DFT results

Compound & Space group & Method & Result \\
\hline
hexagonal WVRh6 & #187 & MACE-MPA-0 (machine-learned potential) & volume of the conventional unit cell (Z = 1) 113.1 Å³ \\
orthorhombic Ga2AlN3 & #71 & CHGNet 0.3.0 (machine-learned potential) & volume of the conventional unit cell 113.1 Å³; number of formula units Z 2 \\
tetragonal YTaRu4Sn2 & #123 & r2SCAN & conventional cell volume (Z = 1) 134.2 Å³; volume per atom 16.77 Å³ \\
tetragonal Zn3S2Te & #119 & PET-OMat-S (machine-learned potential) & unit cell volume (12 atoms) 277.5 Å³; volume per atom 23.12 Å³ \\
monoclinic Mg2Zr6Co5Ru3 & #6 & MACE-MPA-0 (machine-learned potential) & unit-cell volume (16 atoms) 257.6 Å³; volume per atom 16.10 Å³ \\
orthorhombic Cd2Mg2SeTe3 & #25 & PBE & volume of the unit cell 267.6 Å³; number of formula units Z 1 \\
tetragonal Mg2WPt3 & #123 & PBEsol & unit-cell volume (Z = 1) 91.76 Å³; volume per atom 15.29 Å³ \\
rhombohedral Co4Ni3Pt & #166 & r2SCAN & unit-cell volume (hexagonal axes) 272.4 Å³; number of atoms in the cell 24 \\
tetragonal ordered Mg0.5Cd0.25Zn0.25Se & #121 & r2SCAN+rVV10 & unit cell volume 409.9 Å³; number of atoms in the cell 16 \\
trigonal Sn6GeSi5 & #156 & GFN1-xTB (tight binding) & cell volume V 331.3 Å³; number of formula units Z 1 \\
tetragonal V3B2 & #127 & PET-MAD-S 1.6 (machine-learned potential) & cell volume V (10 atoms) 98.03 Å³; volume per atom 9.803 Å³ \\
triclinic Ce3CI5 & #2 & r2SCAN & unit cell volume (18 atoms) 689.9 Å³ \\
SnPbHf2O6 & Amm2 & r2SCAN & conventional cell volume (Z = 2) 283.0 Å³; volume per atom 14.15 Å³ \\
monoclinic ZrTi4N6 & #12 & r2SCAN & unit cell volume (22 atoms) 234.1 Å³; volume per atom 10.64 Å³ \\
Y2Mn3Te3O18 & R-3c & r2SCAN+rVV10 & unit cell volume (hexagonal axes) 1920 Å³; number of atoms in the cell 156; volume per atom 12.31 Å³ \\
rhombohedral InGaAl2Se6 & #146 & PBE & cell volume (hexagonal axes) 682.6 Å³; number of formula units Z 3 \\
CuIn2Ge2N5 & Cmc21 & r2SCAN & unit cell volume (Z = 4) 539.2 Å³; volume per atom 13.48 Å³ \\
tetragonal NbF4 & #139 & LDA & cell volume 120.6 Å³; number of atoms in the cell 10 \\
hexagonal ordered Si0.5Ge0.5 & #194 & PBEsol & unit-cell volume (4 atoms) 72.94 Å³ \\
rhombohedral La2InTe & #166 & r2SCAN & unit cell volume (hexagonal axes) 420.9 Å³; number of atoms in the cell 12 \\
B2NAs & P-4m2 & r2SCAN & unit cell volume 38.28 Å³; number of atoms in the cell 4 \\
WSiC2 & P3m1 & MACE-MPA-0 (machine-learned potential) & conventional cell volume 46.44 Å³; number of atoms in the cell 4; volume per atom 11.61 Å³ \\
cubic CsYRuH6 & #216 & MACE-MPA-0 (machine-learned potential) & unit-cell volume (Z = 4) 446.2 Å³ \\
orthorhombic Mn5Co3 & #65 & r2SCAN+rVV10 & unit cell volume (Z = 2) 193.3 Å³ \\